Calculated properties

We ran DFT (r2SCAN) on Ti6Si2S [P-62m] and found that its ε″ (interband, 0.5 eV) is 62, its ε″ (interband, 0.75 eV) is 43, its ε″ (interband, 1 eV) is 38, its ε″ (interband, 1.25 eV) is 45, its ε″ (interband, 1.5 eV) is 41 and its ε″ (interband, 2 eV) is 18.

When CrPdAu2 [Fm-3m] is calculated with DFT (r2SCAN), the largest sphere-integrated spin magnetic moment is 3.73 μB.